{"formula": "half-Heusler FeZrTe", "case": "57Fe Mössbauer spectrum", "xc": "r2SCAN", "δ(Fe) relative to α-Fe [mm/s]": 0.31, "quadrupole splitting ΔE_Q of Fe [mm/s]": 0.00}